| Formula | Space group | Functional | Remark | Total magnetic moment [μB per formula unit] |
|---|---|---|---|---|
| Hf3Ir2In3 | P-62m, No. 189 | DFT-r2SCAN | - | 0.00 |
| Co2PtMn | Pmmm | DFT-r2SCAN | not the ground state; doubtful: it relaxed to a cell whose proportions differ from the given one's by over 8% | 8.18 |
| MnPdGe | Pnma, No. 62 | DFT-r2SCAN | the magnetic order is undecided | 0.00 |
| Bi3Fe2SbO10 | P21, No. 4 | r2SCAN+U+rVV10 | - | 0.00 |
| Ti3CrFe4S8 | P-3m1, No. 164 | RPBE | doubtful; another spin order may be lower | 12.41 |
| K2ZnGeS4 | P42/nnm, No. 134 | r2SCAN+rVV10 | - | 0.00 |
| Th6Cd23 | Fm-3m, No. 225 | DFT-r2SCAN | - | 2.13 |
| lanthanum sulfide bromide | P21/c, No. 14 | vdW-DF3-opt2 | - | 0.00 |
| La4Cr2Os4O19 | I222, No. 23 | DFT-r2SCAN | - | 0.00 |
| CoAlCu2 | P4mm, No. 99 | DFT-PBEsol | - | 0.23 |
| Bi2NF3 | P-4m2, No. 115 | r2SCAN+rVV10 | - | 0.00 |
| NbRu2Fe | I4/mmm | DFT-HSE06 | another spin order may be lower | 4.86 |